Compound	Symmetry	System	Functional	Calculated VBM–CBM gap [eV]
triclinic Cu2HgSnS2Se2	P1, #1	under 4 GPa pressure	hybrid DFT (HSE06)	0.54